Calculated properties

According to HSE06+D3(BJ), Nb2PdS6 (space group C2/m) has a unit cell volume (18 atoms) of 324.1 Å³.